Computed values

| compound | space group | theory | magnetic moment [μB per formula unit] |
|---|---|---|---|
| Na3TlBr4 | Pmmm | r2SCAN+rVV10 | 0.00 |
| Cs2Mn2VS4 | Ibam | r2SCAN+rVV10 | 0.00 |